Simulation summary

| crystal | space group | system | experiment | theory | remark | result |
|---|---|---|---|---|---|---|
| C10H14AgNO6S | P21 | - | - | r2SCAN+rVV10 | - | electric field gradient Vzz at S 1.74 ×10²¹ V/m²; EFG asymmetry parameter η at the S site 0.64; absolute value of the nuclear quadrupole coupling constant of sulfur 2.91 MHz; maximum sulfur nuclear quadrupole resonance (NQR) frequency 1.55 MHz |
| monoclinic CsAgRuCl6 | C2 | - | - | r2SCAN+rVV10 | - | hull distance 80 meV per atom; cohesive energy per atom 3.16 eV atom⁻¹; crystallographic density Dx 3.26 g/cc |
| trigonal Cs3Li2UBr9 | P-3m1 | - | - | r2SCAN+U | - | absolute local spin moment on U including SOC 1.85 μB; total spin magnetic moment with spin-orbit coupling 1.90 μB per formula unit |
| cubic Hf3Ga | Pm-3m | - | - | DFT-r2SCAN | - | reflectance at 450 nm 54 %; reflectance at 550 nm 61 %; reflectance at 633 nm 62 %; reflectance at 650 nm 60 % |
| monoclinic MgSbTe2Br | C2/m | on the lattice of MgSbSe2Br | - | r2SCAN0 | - | theoretical direct gap Eg,dir 2.466 eV |
| CdTe | - | - | band gap 1.5 eV (zinc blende) | DFT-HSE06 | - | theoretical minimum vertical gap between the valence and conduction bands 1.57 eV; theoretical band gap with SOC 1.27 eV; theoretical smallest direct gap including spin–orbit coupling (SOC) 1.27 eV |
| monoclinic Hg4NiF10 | C2/m | - | - | r2SCAN+U | - | mean atoms-in-molecules (AIM) charge on Hg 1.37 e; mean atoms-in-molecules (AIM) charge on Ni 1.53 e; mean atoms-in-molecules (AIM) charge on F -0.70 e |
| Ba8Zn9Al2Si35 | R3 | - | - | DFT-r2SCAN | - | theoretical band gap 0.00 eV |
| monoclinic Cs2CeI4Br2 | C2/m | - | - | r2SCAN+rVV10 | has imaginary modes | minimum phonon frequency (negative if imaginary) -15 cm-1; maximum phonon frequency 223 cm-1; maximum longitudinal phonon frequency at the Gamma point 223 cm-1 |
| hexagonal Sc3Mg3CuGe2 | P-62m | - | - | DFT-r2SCAN | - | mean atoms-in-molecules (AIM) charge on Sc 1.47 e; mean atoms-in-molecules (AIM) charge on Mg 1.46 e; mean atoms-in-molecules (AIM) charge on Cu -3.49 e; mean atoms-in-molecules (AIM) charge on Ge -2.65 e |
| orthorhombic V3W | Immm | - | - | DFT-r2SCAN | - | bulk modulus B 222 GPa |
| orthorhombic SrInAs | Pnma | - | - | HSE06+SOC | - | intrinsic a-axis thermopower at 300 K -41 μV K⁻¹; intrinsic a-axis thermopower at 600 K -65 μV K⁻¹; intrinsic a-axis thermopower at 900 K -76 μV K⁻¹; intrinsic b-axis thermopower at 300 K 29 μV K⁻¹; intrinsic b-axis thermopower at 600 K 55 μV K⁻¹; intrinsic b-axis thermopower at 900 K 68 μV K⁻¹ |
| alpha-quartz SiO2 | P3221 | N on O's site next to interstitial Na | - | DFT-HSE06 | the host may rearrange around N_O–Na_i(-2); some electrons of N_O–Na_i(-2) may be the host's own; the host may rearrange around Na_i(-1) | complex binding energy for N(O)^{-1} + Na(i)^{-1} → (N(O)–Na(i))^{-2} (> 0 is attractive) -0.09 eV |
| cubic Ca3SnS4 | Pm-3m | - | - | DFT-r2SCAN | - | magnetic moment 0.00 Bohr magnetons per atom |
| Sm2MnTiO6 | P21/c | - | - | r2SCAN+U shifted to the HSE06 gap | 4f levels left out | absorption threshold for vertical transitions at α = 1 μm⁻¹ 3.21 eV; theoretical excess of the optical onset over the energy gap 0.10 eV; absorption threshold for vertical transitions at α = 10 μm⁻¹ 3.43 eV; α at 589 nm (direct transitions only) 0.00 per μm; η_max of an ideal 0.5 μm thick solar cell (direct transitions only) 2.7 % |
| monoclinic PbCe2Si2S8 | Cc | - | - | DFT-r2SCAN | - | electric field gradient Vzz at Pb 19.4 ×10²¹ V/m²; EFG asymmetry parameter η at the Pb site 0.54 |